DFT results

| compound | space group | method | integrated molar absorption coefficient of the strongest IR line [km/mol per formula unit] | total IR intensity per unit volume [km/mol per Å³] | relative contribution of the strongest band to the total infrared intensity [%] | ω_max(Γ) without LO-TO splitting [cm^-1] |
|---|---|---|---|---|---|---|
| BaMnGaF7 | #15 | r2SCAN+U | 192 | 17.59 | 8 | 549 |